When YNi4As2 in No. 136 is calculated with r2SCAN, the Y root mean square displacement (1D RMSD) at 298 K is 0.070 Å, the Ni root mean square displacement (1D RMSD) at 298 K is 0.080 Å and the As root mean square displacement (1D RMSD) at 298 K is 0.069 Å.
We ran r2SCAN on Sc2Al in P63/mmc and found that its Sc root mean square displacement (1D RMSD) at 298 K is 0.096 Å and its Al root mean square displacement (1D RMSD) at 298 K is 0.093 Å.
We ran r2SCAN on RhSbO4 in No. 14 and found that its Rh root mean square displacement (1D RMSD) at 298 K is 0.048 Å, its Sb root mean square displacement (1D RMSD) at 298 K is 0.049 Å and its O root mean square displacement (1D RMSD) at 298 K is 0.076 Å.
When Ba4As2Se in No. 227 is calculated with r²SCAN+rVV10, the Ba root mean square displacement (1D RMSD) at 298 K is 0.154 Å, the As root mean square displacement (1D RMSD) at 298 K is 0.160 Å and the Se root mean square displacement (1D RMSD) at 298 K is 0.164 Å.